LaPoI (Pmmn)
functional: r2SCAN+rVV10 shifted to the HSE06 gap
computed absorption onset energy minus bandgap: 0.42 eV
photon energy at which the direct absorption coefficient reaches 10 μm⁻¹: 2.71 eV
optical absorption coefficient for vertical transitions at a wavelength of 589 nm: 0.00 per μm
maximum theoretical PV efficiency for a 0.5-micrometer-thick absorber (direct absorption only): 9.9 %

monoclinic WO$_{2}$
functional: r2SCAN+U shifted to the HSE06 gap
computed absorption onset energy minus bandgap: 0.27 eV
photon energy at which the direct absorption coefficient reaches 10 μm⁻¹: 1.27 eV
optical absorption coefficient for vertical transitions at a wavelength of 589 nm: 13 per μm
maximum theoretical PV efficiency for a 0.5-micrometer-thick absorber (direct absorption only): 1.2 %